Simulation summary

According to r2SCAN, LuAlCO [P-3m1] has a volume of the unit cell of 203.0 Å³, a number of formula units Z of 4 and a volume per atom of 12.69 Å³.

At the r2SCAN level, Cs2SnF6 [P-3m1] shows a unit cell volume (9 atoms) of 173.2 Å³.